Simulation summary

| Compound | Symmetry | Case | Method | Remark | Result |
|---|---|---|---|---|---|
| Mg2CdS2Se | Imm2 | - | r2SCAN+D4 | - | lowest zone-centre optic mode frequency (negative when imaginary) 65.89 1/cm; mean high-frequency relative permittivity 4.473; orientationally averaged refractive index in the long-wavelength limit 2.115 |
| YHoGeI2 | P3m1 | - | r2SCAN+rVV10 | 4f levels left out | energy above the hull (EAH) 2 meV atom⁻¹; calculated density 5.98 g/cm^3; formation energy with SOC -1.423 eV per atom |
| NiAuAgIn2 | P3m1 | - | PET-OMat-S (machine-learned potential) | - | ΔHf -0.1 eV per atom |
| Cu4As | I4/m | +1.2% uniaxial strain along [110] | r2SCAN | - | V/N 13 Å3/atom |
| Co21Ga2B6 | Fm-3m | - | PBEsol+DMFT at 600 K with a fixed double counting | - | magnetic-ion character at the poorer band edge in DMFT, set to 0 if gapless or if a wide band determines the gap 0.00 %; DMFT average long-lived local moment per Co atom 0.42 μ_B |
| HgCd2S2Te | Imm2 | - | PET-MAD-S 1.6 (machine-learned potential) | without LO-TO splitting | highest-frequency Γ mode without LO–TO splitting 272 1/cm |
| Cu3HfSc2 | Cmmm | - | r2SCAN | - | interband imaginary permittivity ε″ at 3 eV 8.6; interband imaginary permittivity ε″ at 5 eV 7.6 |
| Y2Mn2CoCuGe4 | C222 | - | r2SCAN | - | V/N 17 Å3/atom |